Cu$_4$KLaO$_8$ [I$\bar{4}$m2] was studied in hybrid DFT (HSE06), where its net magnetic moment equals 0.00 μB per formula unit.
Cu$_3$In$_4$Ni$_8$Sn$_4$ [Amm2] was studied in DFT (r2SCAN), where its net magnetic moment equals 0.00 μB per formula unit.
alpha-Sr2VO4 [I4/mmm] was studied in DFT (r2SCAN) (remark: other calculations of this phase find no net moment), where its net magnetic moment equals 1.00 μB per formula unit.
CuGdO$_4$Y [Cmcm] was studied in DFT (PBEsol) (remark: another spin order may be lower), where its net magnetic moment equals 7.00 μB per formula unit.
As$_5$Ca$_2$Ni$_6$ [I4/mmm] was studied in DFT (r2SCAN), where its net magnetic moment equals 0.00 μB per formula unit.
Within DFT (PBE), AgI$_2$ [R$\bar{3}$m] is found to have a net magnetic moment of 0.00 μB per formula unit.
Within rMS-RPBEl, CdCl$_6$MnNa$_2$ [R3] (remark: other calculations of this phase find no net moment) is found to have a net magnetic moment of 5.0 μB per formula unit.
Within r2SCAN+rVV10, alpha-Al$_2$O$_3$ is found to have a net magnetic moment of 0.00 μB per formula unit.
Within DFT (r2SCAN), Fe$_2$HfIn [Pmma] is found to have a net magnetic moment of 0.00 μB per formula unit.
Within r2SCAN+rVV10, Cl$_{13}$Cu$_2$Rb$_3$Ti$_2$ [Pmm2] is found to have a net magnetic moment of 0.00 μB per formula unit.
Mg$_3$N$_{14}$Si$_4$Ta$_5$ [P3m1] was studied in DFT (r2SCAN) (remark: the magnetic order is undecided), where its net magnetic moment equals 3.74 μB per formula unit.
As$_2$Cs$_2$Ni [P2$_1$/c] was studied in DFT (r2SCAN), where its net magnetic moment equals 0.31 μB per formula unit.
Sc3Mg2In [P-3m1] was studied in DFT (r2SCAN), where its net magnetic moment equals 0.00 μB per formula unit.
Co$_2$FePd$_5$ [Cmmm] was studied in DFT (PBEsol) (remark: another spin order may be lower), where its net magnetic moment equals 8.49 μB per formula unit.
N$_2$OS$_3$ [Cc] was studied in optB86b-vdW, where its net magnetic moment equals 0.00 μB per formula unit.
Within r2SCAN+rVV10, InBr2F [C2/m] is found to have a net magnetic moment of 0.00 μB per formula unit.
Within optB86b-vdW, As$_2$MoTe$_2$ [P3] is found to have a net magnetic moment of 0.00 μB per formula unit.
Within DFT (r2SCAN), I$_2$NaO$_6$Tl [R3] is found to have a net magnetic moment of 0.00 μB per formula unit.
Within PBEsol+SOC, BaTaRhO6 [P312] (remark: other calculations of this phase find no net moment) is found to have a net magnetic moment of 1.97 μB per formula unit.
alpha-NaFeO2-type BiKS$_2$ was studied in r2SCAN+rVV10, where its net magnetic moment equals 0.00 μB per formula unit.
AlFeMoV [P4mm] was studied in DFT (r2SCAN) (remark: doubtful; another spin order may be lower), where its net magnetic moment equals 2.91 μB per formula unit.
Within DFT (PBEsol), Cl$_6$KV$_2$ [P$\bar{3}$1m] (remark: another spin order may be lower) is found to have a net magnetic moment of 5.00 μB per formula unit.
B$_4$Na$_2$Rh$_3$Ru$_3$ [P6/mmm] was studied in DFT (r2SCAN), where its net magnetic moment equals 3.07 μB per formula unit.
Mn2CoPd9 [P4/mmm] was studied in DFT (r2SCAN), where its net magnetic moment equals 13.21 μB per formula unit.